## Mo2Si8TaW (No. 47)
PBEsol+DMFT results
electronic specific heat coefficient Cel/T: 6.52 mJ/(mol K²)

## Mg2RhAl2In (C2/m)
PBEsol+DMFT results
electronic specific heat coefficient Cel/T: 4.794 mJ/(mol K²)

## AlCo2Cu5 (No. 166), ε = +1.5% along [0001], all other strain components zero
PBEsol+DMFT results
electronic specific heat coefficient Cel/T: 73.752 mJ/(mol K²)

## ordered VS1.5Se0.5 (No. 156)
PBEsol+DMFT results
electronic specific heat coefficient Cel/T: 12.468 mJ/(mol K²)

## CoHfPt2(100) surface (No. 139), 3.9 Å thin film
PBEsol+DMFT results
electronic specific heat coefficient Cel/T: 28.364 mJ/(mol K²)

## Al5CuFe4 (No. 123)
PBEsol+DMFT results
electronic specific heat coefficient Cel/T: 41.11 mJ/(mol K²)

## Ag2Co2GaSb (No. 187)
PBEsol+DMFT results
electronic specific heat coefficient Cel/T: 18.828 mJ/(mol K²)

## Al3Hf2Ti2 (No. 191)
PBEsol+DMFT results
electronic specific heat coefficient Cel/T: 9.716 mJ/(mol K²)